DFT results

r2SCAN gives Ta4CrFe3 (P4/mmm) (remark: metallic, and in good metals electrons carry most of the heat) a bulk modulus divided by modulus of rigidity of 2.41, a longitudinal sound velocity vL of 4.93 km s⁻¹, a transverse acoustic velocity of 2.55 km s⁻¹, an average sound velocity of 2.85 km s⁻¹, a θD of 349 K and a lower limit of lattice thermal conductivity of 0.94 W m-1 K-1.
r²SCAN+U gives trigonal Ba2MnPtO6 (P-3m1) an E_above_hull of 16 meV/atom, a mass per unit volume of 7.12 g/cm³ and a formation energy per atom including spin-orbit coupling of -2.174 eV atom⁻¹.